YMgAlSe<sub>4</sub> [#74], Sc<sub>Mg</sub> | HSE | (1+/0) CTL above the VBM: 1.37 eV | (1+/0) CTL below the CBM: 0.02 eV
HgIn<sub>2</sub>Te<sub>2</sub> [#164] | r²SCAN+rVV10 | net magnetic moment μ: 0.00 μB/atom
CrAu3 [Pm-3m], +2% biaxial strain in the (001) plane, other dimensions held | GGA-PBEsol | net magnetic moment μ: 1.12 μB/atom
Hf<sub>2</sub>SnS<sub>4</sub>Se<sub>2</sub> [#156], biaxially strained by +1.5% in the (0001) plane | HSE06+D3(BJ) | calculated direct band gap: 2.180 eV | median optical excitation energy: 5.688 eV
ordered In<sub>0.5</sub>Al<sub>1.5</sub>NP [#156] | HSE | N(E) within ~0.2 eV of E<sub>F</sub>: 0.056 states/eV per atom
Y<sub>8</sub>SiP<sub>3</sub>Se<sub>4</sub> [#166] | r²SCAN | principal EFG component V<sub>zz</sub> at the Si site: 0.19 ×10²¹ V/m² | silicon electric field gradient (EFG) asymmetry parameter: 0.00 | principal EFG component V<sub>zz</sub> at the P site: 0.49 ×10²¹ V/m² | phosphorus electric field gradient (EFG) asymmetry parameter: 0.81
CoPdNi<sub>2</sub> [#160], ε<sub>biax</sub> = +2.4% in the (0001) plane, all other strains zero | EAM (force field) | lowest optical-branch frequency at the BZ center (negative for an imaginary mode): 65.44 cm-1
Fm-3m PbSe(100) on Fm-3m RbCl(100) | r²SCAN+rVV10 | work per unit area to separate the interface into two free surfaces: 0.27 J/m^2 | shortest interatomic distance across the interface: 3.18 Å | interface dipole (ID): 0.46 eV
Cu<sub>2</sub>CoSnSe<sub>4</sub> [#121], Bi<sub>Sn</sub>, 1 in every 4 substituted | r²SCAN (remark: doubtful) | net spin magnetization integrated over the cell: 0.111 Bohr magnetons | maximum site-projected spin moment: 2.298 Bohr magnetons
ordered CuIn<sub>0.5</sub>Al<sub>0.5</sub>Se<sub>0.5</sub>S<sub>1.5</sub> [#1] | r²SCAN + spin-orbit coupling (remark: The undoped crystal's own electrons and holes change the coefficient by 10 μV/K or more up to 10¹⁸ per cm³ at 900 K, and the second set's often at heavier doping and lower temperature too. Those values hang on the gap, and on giving electrons and holes the same relaxation time. r2SCAN usually makes a gap too narrow. HSE06 gives these bands a gap of 1.87 eV) | relaxation-time-normalized electrical conductivity of the undoped crystal at 600 K: 0.00030 ×10¹⁸ per Ω m s | relaxation-time-normalized electrical conductivity of the undoped crystal at 900 K: 0.016 ×10¹⁸ per Ω m s
Ni<sub>2</sub>F<sub>5</sub> [#12] | r²SCAN | Weiss temperature: 74 K
Sr<sub>2</sub>NbO<sub>3</sub>N [#63], (110)-oriented surface, outermost layer half a plane of O, subsurface O | r²SCAN | half the trace of the surface stress tensor (tensile positive): -0.9 N/m
CsSnSb [#186] | r²SCAN | Debye temperature derived from elastic moduli: 156.2 K
RbGeBr<sub>2</sub>Cl [#123] | r²SCAN+rVV10 | calculated electronic band gap: 0.40 eV
Ga<sub>2</sub>Te<sub>5</sub> [#87], free holes | HSE06 + spin-orbit coupling | Seebeck coefficient (1e+18 cm⁻³ doping, 600 K): 684 μV K⁻¹ | Seebeck coefficient (1e+19 cm⁻³ doping, 600 K): 486 μV K⁻¹ | Seebeck coefficient (1e+20 cm⁻³ doping, 600 K): 288 μV K⁻¹ | Seebeck coefficient (1e+21 cm⁻³ doping, 600 K): 97 μV K⁻¹
LaCrP<sub>2</sub>O<sub>8</sub> [#147], Sn<sub>P</sub>, 1 in every 6 substituted | HSE | energy of substitution: 8.03 eV